With r2SCAN+U, we obtain for orthorhombic lutetium chromite a vibrational free energy (50 K) of 68 meV/atom, a vibrational free energy (100 K) of 67 meV/atom, a vibrational free energy (200 K) of 58 meV/atom, a vibrational free energy (298 K) of 43 meV/atom, a vibrational free energy (600 K) of -40 meV/atom and a vibrational free energy (1000 K) of -205 meV/atom.
With r2SCAN, we obtain for Y2Zr2O7 (C2/m) a vibrational free energy (50 K) of 62 meV/atom, a vibrational free energy (100 K) of 60 meV/atom, a vibrational free energy (200 K) of 50 meV/atom, a vibrational free energy (298 K) of 32 meV/atom, a vibrational free energy (600 K) of -61 meV/atom and a vibrational free energy (1000 K) of -240 meV/atom.
Calculations on CaZn2F6 (P-31m) with r2SCAN yield a vibrational free energy (50 K) of 47 meV/atom, a vibrational free energy (100 K) of 44 meV/atom, a vibrational free energy (200 K) of 32 meV/atom, a vibrational free energy (298 K) of 10 meV/atom, a vibrational free energy (600 K) of -96 meV/atom and a vibrational free energy (1000 K) of -295 meV/atom.
With r2SCAN+rVV10, we obtain for SrCaMgAs₂ (Cmc2₁) a vibrational free energy (50 K) of 30 meV/atom, a vibrational free energy (100 K) of 26 meV/atom, a vibrational free energy (200 K) of 6 meV/atom, a vibrational free energy (298 K) of -25 meV/atom, a vibrational free energy (600 K) of -162 meV/atom and a vibrational free energy (1000 K) of -404 meV/atom.
With r2SCAN, we obtain for V₃Sb₂ (C2/m) a vibrational free energy (50 K) of 33 meV/atom, a vibrational free energy (100 K) of 30 meV/atom, a vibrational free energy (200 K) of 12 meV/atom, a vibrational free energy (298 K) of -15 meV/atom, a vibrational free energy (600 K) of -144 meV/atom and a vibrational free energy (1000 K) of -373 meV/atom.
Calculations on Ca₂Hf₇O₁₆ (R3̄) with r2SCAN yield a vibrational free energy (50 K) of 65 meV/atom, a vibrational free energy (100 K) of 63 meV/atom, a vibrational free energy (200 K) of 54 meV/atom, a vibrational free energy (298 K) of 37 meV/atom, a vibrational free energy (600 K) of -51 meV/atom and a vibrational free energy (1000 K) of -223 meV/atom.
With r2SCAN, we obtain for Ti₁₁Se₄ (C2/m) a vibrational free energy (50 K) of 38 meV/atom, a vibrational free energy (100 K) of 36 meV/atom, a vibrational free energy (200 K) of 22 meV/atom, a vibrational free energy (298 K) of -2 meV/atom, a vibrational free energy (600 K) of -117 meV/atom and a vibrational free energy (1000 K) of -329 meV/atom.
Calculations on La₆FeGe₂S₁₄ (P3) with r2SCAN yield a vibrational free energy (50 K) of 35 meV/atom, a vibrational free energy (100 K) of 31 meV/atom, a vibrational free energy (200 K) of 14 meV/atom, a vibrational free energy (298 K) of -14 meV/atom, a vibrational free energy (600 K) of -142 meV/atom and a vibrational free energy (1000 K) of -371 meV/atom.
Calculations on CsZn₄As₃ (P4/mmm) with r2SCAN yield a vibrational free energy (50 K) of 21 meV/atom, a vibrational free energy (100 K) of 14 meV/atom, a vibrational free energy (200 K) of -13 meV/atom, a vibrational free energy (298 K) of -52 meV/atom, a vibrational free energy (600 K) of -215 meV/atom and a vibrational free energy (1000 K) of -490 meV/atom.
Calculations on BaCaGa4O8 (P-31m) with r2SCAN yield a vibrational free energy (50 K) of 64 meV/atom, a vibrational free energy (100 K) of 61 meV/atom, a vibrational free energy (200 K) of 50 meV/atom, a vibrational free energy (298 K) of 31 meV/atom, a vibrational free energy (600 K) of -65 meV/atom and a vibrational free energy (1000 K) of -247 meV/atom.
With r2SCAN, we obtain for Ca₇IrN₆ (Ibam) a vibrational free energy (50 K) of 53 meV/atom, a vibrational free energy (100 K) of 52 meV/atom, a vibrational free energy (200 K) of 41 meV/atom, a vibrational free energy (298 K) of 22 meV/atom, a vibrational free energy (600 K) of -75 meV/atom and a vibrational free energy (1000 K) of -262 meV/atom.
With r2SCAN, we obtain for Cs₂PtTeO₆ (P3̄m1) a vibrational free energy (50 K) of 59 meV/atom, a vibrational free energy (100 K) of 55 meV/atom, a vibrational free energy (200 K) of 38 meV/atom, a vibrational free energy (298 K) of 14 meV/atom, a vibrational free energy (600 K) of -97 meV/atom and a vibrational free energy (1000 K) of -299 meV/atom.
Calculations on CaBe2Ge2-type LaNi₂As₂ with r2SCAN yield a vibrational free energy (50 K) of 28 meV/atom, a vibrational free energy (100 K) of 24 meV/atom, a vibrational free energy (200 K) of 3 meV/atom, a vibrational free energy (298 K) of -28 meV/atom, a vibrational free energy (600 K) of -168 meV/atom and a vibrational free energy (1000 K) of -414 meV/atom.
Calculations on Sc₂AlVO₆ (R3) with r2SCAN+U yield a vibrational free energy (50 K) of 73 meV/atom, a vibrational free energy (100 K) of 73 meV/atom, a vibrational free energy (200 K) of 67 meV/atom, a vibrational free energy (298 K) of 55 meV/atom, a vibrational free energy (600 K) of -17 meV/atom and a vibrational free energy (1000 K) of -168 meV/atom.
Calculations on Ba₂SnSe₂S₂ (P2₁/m) with r2SCAN+rVV10 yield a vibrational free energy (50 K) of 24 meV/atom, a vibrational free energy (100 K) of 18 meV/atom, a vibrational free energy (200 K) of -9 meV/atom, a vibrational free energy (298 K) of -46 meV/atom, a vibrational free energy (600 K) of -205 meV/atom and a vibrational free energy (1000 K) of -474 meV/atom.
With r2SCAN+rVV10, we obtain for SrMgTe₂ (R3̄m) a vibrational free energy (50 K) of 20 meV/atom, a vibrational free energy (100 K) of 14 meV/atom, a vibrational free energy (200 K) of -13 meV/atom, a vibrational free energy (298 K) of -52 meV/atom, a vibrational free energy (600 K) of -215 meV/atom and a vibrational free energy (1000 K) of -491 meV/atom.
Calculations on Ti₄TaC₅ (I4/m) with r2SCAN yield a vibrational free energy (50 K) of 81 meV/atom, a vibrational free energy (100 K) of 80 meV/atom, a vibrational free energy (200 K) of 75 meV/atom, a vibrational free energy (298 K) of 64 meV/atom, a vibrational free energy (600 K) of -4 meV/atom and a vibrational free energy (1000 K) of -147 meV/atom.
With r2SCAN, we obtain for Zr₅Ir₃ (P6₃/mcm) a vibrational free energy (50 K) of 23 meV/atom, a vibrational free energy (100 K) of 18 meV/atom, a vibrational free energy (200 K) of -6 meV/atom, a vibrational free energy (298 K) of -41 meV/atom, a vibrational free energy (600 K) of -193 meV/atom and a vibrational free energy (1000 K) of -454 meV/atom.
With r2SCAN, we obtain for YFe₂Ge₂ (I4/mmm) a vibrational free energy (50 K) of 33 meV/atom, a vibrational free energy (100 K) of 30 meV/atom, a vibrational free energy (200 K) of 13 meV/atom, a vibrational free energy (298 K) of -15 meV/atom, a vibrational free energy (600 K) of -143 meV/atom and a vibrational free energy (1000 K) of -371 meV/atom.
With r2SCAN+rVV10, we obtain for BaSrAuBi (F4̄3m) a vibrational free energy (50 K) of 9 meV/atom, a vibrational free energy (100 K) of -3 meV/atom, a vibrational free energy (200 K) of -43 meV/atom, a vibrational free energy (298 K) of -95 meV/atom, a vibrational free energy (600 K) of -300 meV/atom and a vibrational free energy (1000 K) of -633 meV/atom.
With r2SCAN+rVV10, we obtain for CuGaTeSe (Cc) a vibrational free energy (50 K) of 26 meV/atom, a vibrational free energy (100 K) of 21 meV/atom, a vibrational free energy (200 K) of -2 meV/atom, a vibrational free energy (298 K) of -36 meV/atom, a vibrational free energy (600 K) of -184 meV/atom and a vibrational free energy (1000 K) of -440 meV/atom.
With r2SCAN+U, we obtain for HTB-iron trifluoride a vibrational free energy (50 K) of 54 meV/atom, a vibrational free energy (100 K) of 52 meV/atom, a vibrational free energy (200 K) of 41 meV/atom, a vibrational free energy (298 K) of 21 meV/atom, a vibrational free energy (600 K) of -78 meV/atom and a vibrational free energy (1000 K) of -266 meV/atom.
With r2SCAN, we obtain for Mg₂ScNbO₆ (R3) a vibrational free energy (50 K) of 71 meV/atom, a vibrational free energy (100 K) of 71 meV/atom, a vibrational free energy (200 K) of 64 meV/atom, a vibrational free energy (298 K) of 52 meV/atom, a vibrational free energy (600 K) of -23 meV/atom and a vibrational free energy (1000 K) of -178 meV/atom.
Calculations on CaBi₂S₄ (Pnma) with r2SCAN+rVV10 yield a vibrational free energy (50 K) of 29 meV/atom, a vibrational free energy (100 K) of 24 meV/atom, a vibrational free energy (200 K) of 2 meV/atom, a vibrational free energy (298 K) of -30 meV/atom, a vibrational free energy (600 K) of -172 meV/atom and a vibrational free energy (1000 K) of -420 meV/atom.